First-principles data

When LaZn3Si (space group I4mm) is calculated with DFT-r2SCAN, the formation energy is -0.5 eV/atom.

When 2H-VS2 (space group P63/mmc) is calculated with r²SCAN+rVV10, the formation energy is -1.1 eV/atom.

When Ir4Sc2Mg2B (space group I4/mmm, No. 139) is calculated with DFT-r2SCAN, the formation energy is -0.7 eV/atom.

When NiV5 (space group Cmmm, No. 65) is calculated with DFT-r2SCAN, the formation energy is -0.1 eV/atom.

When Ga3In2BAs6 (space group Pmm2, No. 25) is calculated with PET-MAD-S 1.6 (machine-learned potential), the formation energy is -0.2 eV/atom.

When TiNi4Pt7 (space group P-1) is calculated with DFT-r2SCAN, the formation energy is -0.3 eV/atom.

We ran DFT-HSE06 on Ga4CdSb4S (space group R3m, No. 160) and found that its formation energy is -0.3 eV/atom.

When Au8Cu2Ge (space group Immm, No. 71) is calculated with DFT-r2SCAN, the formation energy is 0.1 eV/atom.

We ran DFT-r2SCAN on ZnHgCa2Se4 (space group I-42m, No. 121) and found that its formation energy is -1.2 eV/atom.

When PtIrB (space group Fdd2, No. 43) is calculated with DFT-r2SCAN, the formation energy is -0.2 eV/atom.

When PaBe13 (space group Fm-3c) is calculated with DFT-r2SCAN, the formation energy is -0.1 eV/atom.

We ran DFT-HSE06 on Al3CuRu2W2 (space group P4mm, No. 99) and found that its formation energy is 0.0 eV/atom.

When bismuth metasilicate (space group Cmc21, No. 36) is calculated with MACE-MPA-0 (machine-learned potential), the formation energy is -2.0 eV/atom.

We ran DFT-r2SCAN on SnZn7La2 (space group P-4m2, No. 115) and found that its formation energy is -0.4 eV/atom.

When NaK3P2O6F2 (space group P-3m1, No. 164) is calculated with DFT-r2SCAN, the formation energy is -2.6 eV/atom.

We ran r²SCAN+U+rVV10 on Cr3Cl5F (space group Cmmm, No. 65) and found that its formation energy is -1.5 eV/atom.

We ran r²SCAN+U on WCs2BrF6 (space group C2/m, No. 12) and found that its formation energy is -2.8 eV/atom.

We ran DFT-r2SCAN on Cu7AgO4 (space group C2/m, No. 12) and found that its formation energy is -0.5 eV/atom.

We ran r²SCAN+rVV10 on ThK2I2Br4 (space group I4/mmm, No. 139) and found that its formation energy is -1.8 eV/atom.

We ran DFT-r2SCAN on Ag3RhBa6 (space group P21/c, No. 14) and found that its formation energy is -0.2 eV/atom.

When Ag3PdLa4 (space group Pmm2, No. 25) is calculated with DFT-r2SCAN, the formation energy is -0.4 eV/atom.

When a random mixed crystal of Si0.333Ge2.667N4 (space group P63/m, No. 176) is calculated with DFT-r2SCAN, the formation energy is -0.3 eV/atom.

When ordered RhCd0.5Zn1.5 (space group Cmmm, No. 65) is calculated with optB88-vdW (remark: doubtful: it includes the strain energy of another functional's geometry), the formation energy is -0.2 eV/atom.

We ran DFT-r2SCAN on Ga2RhNiCo2Mn2 (space group P-4m2, No. 115) and found that its formation energy is -0.4 eV/atom.

When ordered SiSe0.5S1.5 (space group P-3m1, No. 164) is calculated with r²SCAN+D3(BJ), the formation energy is -0.6 eV/atom.

We ran DFT-r2SCAN on AlPdTi2 (space group P4/mmm, No. 123) and found that its formation energy is -0.5 eV/atom.

When Al12Mg16Y (space group I-43m, No. 217) is calculated with DFT-r2SCAN, the formation energy is -0.1 eV/atom.

We ran DFT-r2SCAN on Be5C2H2 (space group P63mc, No. 186) and found that its formation energy is 0.1 eV/atom.

When a random mixed crystal of ZrCo0.25Rh0.75P (space group Pnma, No. 62) is calculated with DFT-r2SCAN, the formation energy is -1.3 eV/atom.

When Al2PtPd3La2 (space group P3m1, No. 156) is calculated with DFT-r2SCAN, the formation energy is -1.0 eV/atom.

When Hg5SSeTe3 (space group R3m, No. 160) is calculated with r²SCAN+D3(BJ)-ATM, the formation energy is -0.2 eV/atom.

We ran DFT-r2SCAN on Mg2Pd3Si (space group R-3m) and found that its formation energy is -0.7 eV/atom.